Q: What does HSE06 give for 2H-barium nickelate [P6_3/mmc, No. 194]?
A: The calculated band gap is 3.34 eV.

Task: estimate the r²SCAN result for tetragonal PtAsO4 [I4_1md, No. 109].
Answer: volume 10.8 Å³ per atom

Q: What does r²SCAN give for monoclinic Na2Ga2GeO6 [C2/m, No. 12]?
A: The nearest neighbours (Ge–O) is 1.90 Å, the nearest neighbours (Ga–O) is 1.99 Å and the nearest neighbours (Na–O) is 2.38 Å.

Task: estimate the r²SCAN result for triclinic ScTaNb4 [P-1, No. 2].
Answer: elastic constant (C24) 9.2 GPa, elastic constant (C25) -2.1 GPa, elastic constant (C26) 5.8 GPa, elastic constant (C34) -9.6 GPa, elastic constant (C35) -3.1 GPa and elastic constant (C36) -6.0 GPa

Q: What does HSE06 with independent particles give for monoclinic Sc2SnTe4 [C2/m, No. 12]?
A: The electronic permittivity by independent particles on HSE06's bands is 11.58 and the absorption coefficient at 193 nm on HSE06's bands is 106.58 per μm.

Q: What does r²SCAN give for orthorhombic Mg3Cu2Ga3 [Cmcm, No. 63]?
A: The interband ε2 (0.5 eV) is 132, the interband ε2 (0.75 eV) is 86, the interband ε2 (1 eV) is 51, the interband ε2 (1.25 eV) is 39, the interband ε2 (1.5 eV) is 28 and the interband ε2 (2 eV) is 20.

Task: estimate the r2SCAN + SOC result for electrons in Lu3NbO7 [P-1].
Answer: Seebeck coefficient at 600 K (doping 1e+18 per cm³) -727 μV/K, Seebeck coefficient at 600 K (doping 1e+19 per cm³) -529 μV/K, Seebeck coefficient at 600 K (doping 1e+20 per cm³) -332 μV/K and Seebeck coefficient at 600 K (doping 1e+21 per cm³) -144 μV/K

Q: What does HSE06+BSE give for hafnon (hafnium orthosilicate) (-1% strain applied along the [110] axis)?
A: The binding energy of the lowest direct exciton is 1.001 eV, the energy of the lowest bright exciton is 6.630 eV and the refractive index at 589 nm with excitons is 2.013.

Q: What does r²SCAN give for MnFe6Ge6 [Immm]?
A: The states at the Fermi level is 0.40 per eV per atom.

Q: What does PBEsol give for cubic YbWF6 [Fm-3m, No. 225]?
A: The lowest optical phonon at the zone centre (negative if imaginary) is 42.07 cm⁻¹.

Task: estimate the r²SCAN result for Y2ScZr3N6 [C2/m].
Answer: resistivity times mean free path along worst axis 12.9 ×10⁻¹⁶ Ω m²

Q: What does r2SCAN+U+rVV10 give for triclinic RbSn2VBr8 [P-1, No. 2]?
A: The sizes of spin moments (with spin-orbit coupling, V) is 1.88 μB and the net spin moment (with spin-orbit coupling) is 2.00 μB per formula unit.

Task: estimate the r²SCAN result for monoclinic Sc5Se5S2 [C2/m, No. 12].
Answer: interband ε2 (0.5 eV) 7.1, interband ε2 (0.75 eV) 6.5, interband ε2 (1 eV) 5.1, interband ε2 (1.25 eV) 2.6, interband ε2 (1.5 eV) 1.3 and interband ε2 (2 eV) 0.79

Task: estimate the r²SCAN result for a crystalline NbTaC2/a-Al2O3 stack, with 2 O/nm² at the interface (remark: a learned potential made the glass; this method failed its lab check).
Answer: effective work function 4.932 eV

Q: What does r2SCAN + SOC give for rhombohedral YSc(BO3)2 [R-3, No. 148]?
A: The valence spin splitting is 0.00 meV, the valence spin splitting coefficient α is 0.00 eV Å, the conduction spin splitting is 0.00 meV and the conduction spin splitting coefficient α is 0.00 eV Å.

Q: What does r2SCAN+rVV10 give for monoclinic SbTeSe3(001) surface [P2_1/m, No. 11] (terminated by half a layer of Te over Se)?
A: The mean tensile surface stress averaged over directions is 0.2 N/m.

Task: estimate the r2SCAN+rVV10 result for a neutral Ag vacancy in tetragonal AgZn2InTe4 [I-42m, No. 121] (Ag-rich conditions).
Answer: unrelaxed formation energy 0.95 eV

Task: estimate the r2SCAN + SOC result for holes in the valence band of monoclinic PtGeSeS2 [C2/m, No. 12] (remark: The undoped crystal's own electrons and holes change the coefficient by 10 μV/K or more up to 10¹⁸ per cm³ at 900 K, and the second set's often at heavier doping and lower temperature too. Those values hang on the gap, and on giving electrons and holes the same relaxation time. r2SCAN usually makes a gap too narrow. HSE06 gives these bands a gap of 1.72 eV).
Answer: Seebeck coefficient at 300 K (doping 1e+18 per cm³) 493 μV/K, Seebeck coefficient at 300 K (doping 1e+19 per cm³) 297 μV/K, Seebeck coefficient at 300 K (doping 1e+20 per cm³) 121 μV/K and Seebeck coefficient at 300 K (doping 1e+21 per cm³) 37 μV/K

Task: estimate the r²SCAN result for trigonal AgLi2LaBi2 [P-3m1, No. 164].
Answer: elastic constant C13 26.81 GPa, elastic constant C33 80.76 GPa, elastic constant C44 15.47 GPa, Poisson's ratio (Hill average) 0.356, longitudinal speed of sound in a polycrystal 2.907 km/s and transverse speed of sound in a polycrystal 1.373 km/s

Q: What does r²SCAN give for Cs2KFe(CN)6 [P21/c]?
A: The formation energy is -0.20 eV per atom.

Q: What does r2SCAN with HSE06 band edges give for O on the As site in monoclinic lanthanum diarsenide (LaAs2) [Cc, No. 9] (on the 4a site, fractional coordinates 0.2, 0.38, 0.1)?
A: The transition level above valence band (+1/-1) is 0.68 eV and the transition level below conduction band (+1/-1) is 0.37 eV.

Task: estimate the r2SCAN+rVV10 result for rhombohedral Ca2IrGa [R3m, No. 160].
Answer: elastic constant (C11) 86.1 GPa, elastic constant (C12) 60.9 GPa, elastic constant (C13) 18.9 GPa, elastic constant (C33) 25.5 GPa, elastic constant (C44) 8.7 GPa and elastic constant (C14) 3.9 GPa

Task: estimate the r2SCAN+U+rVV10 result for CoZrBr6 [C2/c].
Answer: rms displacement at 298 K (Co, a) 0.143 Å, rms displacement at 298 K (Co, b) 0.133 Å, rms displacement at 298 K (Co, c) 0.151 Å, rms displacement at 298 K (Zr, a) 0.126 Å, rms displacement at 298 K (Zr, b) 0.124 Å and rms displacement at 298 K (Zr, c) 0.148 Å

Q: What does HSE06+D3(BJ) give for C14H12N2O4 [P-1] (at 3 GPa) (remark: doubtful)?
A: The mean electron effective mass is 3.77 electron masses.